* VTi3C3N (Amm2): r2SCAN conventional cell volume 154.3 Å³, number of atoms in the cell 16, volume per atom 9.643 Å³
* SnGeSi14 (P-42m): GFN1-xTB (tight binding) unit cell volume 361.8 Å³, number of formula units Z 1
* LaMgNi4 (F-43m): r²SCAN+rVV10 conventional cell volume 350.6 Å³, number of formula units Z 4, volume per atom 14.61 Å³
* Ag3SbO4 (P-43n): vdW-DF3-opt1 cell volume 241.8 Å³, number of formula units Z 2
* gray tin (tin): HSE06 conventional cell volume (8 atoms) 281.8 Å³
* MgCd2ZnSO3 (Pm): r2SCAN cell volume V 125.9 Å³, number of atoms in the cell 8
* Sn2LiN3 (Cmc21): HSE06 unit-cell volume (Z = 4) 336.2 Å³
* NiO (R-3m): MACE-MPA-0 (machine-learned potential) unit cell volume (hexagonal axes) 57.54 Å³, number of formula units Z 3
* PbN2Cl2 (C2/m): r²SCAN+rVV10 conventional cell volume 280.5 Å³, number of atoms in the cell 10
* SnZrBr6 (P312): r²SCAN+rVV10 volume of the conventional unit cell (Z = 1) 269.4 Å³
* Al5Ni2 (P63/mmc): EAM (force field) (remark: doubtful: it relaxed to a cell whose proportions differ from the given one's by over 8%) unit-cell volume (Z = 4) 441.3 Å³
* dihafnium nitride (P42/mnm): r2SCAN cell volume (Z = 2) 91.52 Å³
* Hg5Cd2Te7 (R-3m): PBEsol unit cell volume (hexagonal axes) 1140 Å³, number of formula units Z 3, volume per atom 27.14 Å³
* Y2Ga2AlN5 (R3m): PBEsol volume of the unit cell (hexagonal axes) 410.0 Å³, number of atoms in the cell 30, volume per atom 13.67 Å³
* Zn3BeS4 (I-42m): r²SCAN+rVV10 unit cell volume (16 atoms) 287.8 Å³
* PbSnZnBeAs4 (I-4): r2SCAN unit cell volume 388.9 Å³, number of formula units Z 2